DFT results

| Compound | Space group | Case | Method | Remark | Result |
|---|---|---|---|---|---|
| CrTiCN | No. 160 | P = 7.5 GPa | DFT-LDA | doubtful | atomic volume 8.4 A^3/atom |
| BaGa4O7 | Pmn21 | - | r2SCAN meta-GGA | - | ΔEf -2.28 eV per atom |
| Ca6Sb3As | P21/c | - | r2SCAN+rVV10 | - | hole band mass in a direction inclined at 17° to [001] 0.52 mₑ; effective mass of holes in the b direction 1.3 mₑ; effective mass of holes at 17° to the bc-plane normal 2.7 mₑ |
| AuPd2Sn | P3m1 | - | PET-OMat-S (machine-learned potential) | - | lowest zone-center optical phonon frequency (negative if imaginary) 44.95 cm⁻¹ |
| La2MgGaSe5 | No. 36 | - | r2SCAN+rVV10 | - | occupation n_5d per La atom 1.8; occupation n_4f per La atom 0.2; normalized first moment of the occupied La 4f projected density of states about EF -3.20 eV; occupation n_4s per Ga atom 1.2; normalized first moment of the occupied Ga 4s projected density of states about EF -7.99 eV; occupation n_4p per Ga atom 1.7 |
| potassium lutetium sulfide | No. 166 | valence-band holes | HSE06 + spin-orbit coupling | - | highest power factor normalised by the relaxation time at 300 K with a Seebeck coefficient of magnitude no less than 100 microvolts per K 6.9 ×10¹⁰ W/(m K² s) |
| Pt12CuSn3 | No. 123 | - | r2SCAN meta-GGA | - | Fermi-level DOS projected onto Pt 5d orbitals (per eV per Pt atom) 0.72; Fermi-level DOS projected onto Cu 3d orbitals (per eV per Cu atom) 0.48; Fermi-level DOS projected onto Sn 5s orbitals (per eV per Sn atom) 0.095; Fermi-level DOS projected onto Sn 5p orbitals (per eV per Sn atom) 0.11 |
| YCrMoN4 | No. 10 | - | r2SCAN meta-GGA | the magnetic order is undecided | magnetic moment per atom 0.38 μB per atom |
| TaNbVN3 | No. 156 | biaxially strained by +1.5% in the (0001) plane, cell otherwise fixed | WC | - | near-Fermi-level density of states (DOS, window half-width ≈ 0.2 eV) 0.147 states/eV per atom; strain energy per atom 10.65 meV per atom; avg. in-plane stress (+ = tension) 11.47 GPa |
| MgBeS2 | No. 8 | - | r2SCAN meta-GGA | - | shortest Be–S distance 2.10 Å; shortest Mg–S distance 2.41 Å |
| copper dialuminide | No. 62 | - | r2SCAN meta-GGA | - | hyperbolic bandwidth 0.00 eV; average interband dielectric loss factor ε″ over the 800–2500 nm band 51 |
| PtSnSe | No. 29 | (100)-oriented surface, 12.5 Å thick layer | HSEsol+SOC | doubtful: it includes the strain energy of another functional's geometry | surface energy 1.17 J m-2 |